First-principles data

## orthorhombic Ni3Sb, paired Ni-on-Sb and Sb-on-Ni antisites, charge: 0
DFT (r2SCAN) results
ΔE for site exchange of a nearby atom pair: 1.99 eV

## BeCu2GeS4 (space group I-42m), paired Be-on-Cu and Cu-on-Be antisites, charge: 0
DFT (r2SCAN) results
ΔE for site exchange of a nearby atom pair: 0.14 eV

## orthorhombic CaVO3 (space group Pnma), Ca and V on each other's sites, charge: 0
r2SCAN+U results
ΔE for site exchange of a nearby atom pair: 2.97 eV

## Bi3La4 (space group I-43d), paired Bi-on-La and La-on-Bi antisites, charge: 0
r2SCAN+rVV10 results
ΔE for site exchange of a nearby atom pair: 3.93 eV